At the DFT-HSE06 level, a neutral chlorine monovacancy (V(Cl)) (5-fold site) in tetragonal cesium silver chloride (CsAgCl3) (space group I4/mmm) (simulation box of 40 atoms) shows a DOS within ~0.4 eV of EF of 0.197 states/eV per atom.
At the rev-vdW-DF2 level, CdGeTeO6 (space group P-31m) (-0.5% biaxial strain in the (0001) plane) shows a DOS within ~0.4 eV of EF of 0.582 states/eV per atom, an energy difference ΔE with respect to the unstrained lattice of 0.723 meV per atom and an average of the two in-plane principal stresses (tension taken as positive) of -1.544 GPa.
At the DFT-r2SCAN level, triclinic Si4CSn2Ge (space group P1) (Cm chemical order, 100% hetero-pairs) shows a DOS within ~0.4 eV of EF of 0.162 states/eV per atom.
At the DFT-r2SCAN level, chromium-site tungsten (W(Cr)) in tetragonal Cr-Mn-Rh compound CrMnRh6 (space group P4/mmm) (1 of 4 replaced) shows a DOS within ~0.4 eV of EF of 0.975 states/eV per atom, a spin polarization P close to the Fermi level of 27.34 %, a total spin moment per cell of 17.32 Bohr magnetons and a largest local magnetic moment (spin contribution) of 3.655 Bohr magnetons.
According to DFT-HSE06, cubic Ga4PBi3 (space group P-43m) has a DOS within ~0.4 eV of EF of 0.046 states/eV per atom.
At the r2SCAN+SOC level, monoclinic Ag3Tl3Te4Se2 (space group C2/m) shows a DOS within ~0.4 eV of EF of 0.559 states/eV per atom.
At the DFT (LDA) level, monoclinic vanadium titanium rhenium sulfide (V2TiReS8) (space group Pm) shows a DOS within ~0.4 eV of EF of 0.521 states/eV per atom.
At the r2SCAN+SOC level, a neutral native indium interstitial (In(i)) in tetragonal ordered Hf2In0.5Ga0.5 (space group P4/mcc) (simulation box of 24 atoms) shows a DOS within ~0.4 eV of EF of 0.717 states/eV per atom.
At the DFT-HSE06 level, cubic potassium tungsten sulfide (K3WS4) (space group I-43m) shows a DOS within ~0.4 eV of EF of 0.509 states/eV per atom.
At the DFT-r2SCAN level, tetragonal Mn2IrCo2PdAl2 (space group P4mm) shows a DOS within ~0.4 eV of EF of 0.362 states/eV per atom, a spin polarization P close to the Fermi level of 29.53 % and a largest local magnetic moment (spin contribution) of 3.597 Bohr magnetons.
According to TM, CaLa6Te8 (space group I4/mmm) (remark: doubtful) has a DOS within ~0.4 eV of EF of 0.451 states/eV per atom.
According to DFT-PBEsol, hexagonal Ru-Sn-Pb compound RuSn5Pb3 (space group P-62m) has a DOS within ~0.4 eV of EF of 0.570 states/eV per atom, a VRH shear modulus G of 12.08 GPa, a VRH-averaged elastic modulus E of 33.83 GPa, a C11 of 66.03 GPa, a C12 of 52.87 GPa and a C13 of 49.85 GPa.